First-principles data

Calculations on thiospinel CoNi$_{2}$S$_{4}$ (space group Fd$\bar{3}$m, no. 227) with DFT-r2SCAN yield a max. atomic moment of 1.89 μ_B, a spontaneous magnetization of 0.08 T and a modulus of the electron spin polarization P(E$_{F}$) of 52 %.
Calculations on NaCu3O4 (space group Pm-3n) with r2SCAN+U yield a max. atomic moment of 0.47 μ_B, a spontaneous magnetization of 0.07 T, a modulus of the electron spin polarization P(E$_{F}$) of 47 % and an energy of the lowest non-ferromagnetic order relative to the ferromagnetic state of -18.9 meV per magnetic atom.
With DFT-r2SCAN, we obtain for Ti3Nb2Sb (space group P-3m1) a max. atomic moment of 0.89 μ_B, a spontaneous magnetization of 0.00 T and a modulus of the electron spin polarization P(E$_{F}$) of 0.00 %.
With r2SCAN+U, we obtain for Mn$_{4}$CdO$_{5}$ (space group I$\bar{4}$, no. 82) a max. atomic moment of 4.02 μ_B, a spontaneous magnetization of 0.00 T and an energy of the lowest non-ferromagnetic order relative to the ferromagnetic state of -120 meV per magnetic atom.